{"formula": "Mg2Zr", "sg": "P63/mmc", "xc": "DFT-r2SCAN", "formation energy [eV per atom]": 0.07}
{"formula": "tetragonal BeKO4V", "sg": "I-4, No. 82", "xc": "DFT-r2SCAN", "density [g/cm³]": 2.58, "cohesive energy [eV/atom]": 5.63}